Computed values

1. monoclinic AgAlSSe (Cc): PET-MAD-S 1.6+D3(BJ) (machine-learned potential) volume of the unit cell 358.3 Å³, number of atoms in the cell 16
2. SrCoCmO4 (I4mm): r2SCAN+U volume of the unit cell (14 atoms) 172.9 Å³
3. monoclinic FeIr2Ni8 (C2/m): r2SCAN meta-GGA (remark: doubtful) volume of the unit cell (22 atoms) 251.9 Å³
4. tetragonal Al7PSb6 (I-4m2): DFT-LDA volume of the unit cell (Z = 2) 767.2 Å³
5. P5Cl2 (R-3m): PBE+D3(BJ) volume of the unit cell (hexagonal axes) 377.8 Å³, number of atoms in the cell 21
6. cubic Fe2NiGa (F-43m): r2SCAN meta-GGA volume of the unit cell (Z = 4) 187.4 Å³
7. cubic perovskite RbPbCl3: SG4 volume of the unit cell 177.9 Å³, number of formula units Z 1
8. GaSiP (P3m1): r2SCAN meta-GGA volume of the unit cell (6 atoms) 121.3 Å³
9. rhombohedral Sn2Te3 (R-3m): rVV10 volume of the unit cell (hexagonal axes, Z = 6) 1012 Å³, volume per atom 33.74 Å³
10. C2H4NaO6P (P2/c): r2SCAN+rVV10 volume of the unit cell 562.8 Å³, number of formula units Z 4
11. BeMgCd2Se4 (P-42m): r2SCAN-L volume of the unit cell (8 atoms) 199.3 Å³
12. monoclinic TiZr5C6 (C2/m): PET-MAD-S 1.6 (machine-learned potential) volume of the unit cell (24 atoms) 304.8 Å³